First-principles data

NbMnCuS<sub>4</sub> [Imma] was studied in DFT-r2SCAN, where its bulk modulus equals 81 GPa.